Simulation summary

* YB12 on a F-terminated diamond(110) substrate: r2SCAN with HSE06 band edges (remark: this method failed its lab check) electron barrier 0.20 eV, hole barrier 5.09 eV
* TiSi(110) (Pnma) on a TmNiSb(110) (F-43m) substrate: r2SCAN+rVV10 with HSE06 band edges (remark: this method failed a lab check: a barrier's change between two metals on one substrate; 4f levels left out) electron barrier 0.10 eV, hole barrier 0.28 eV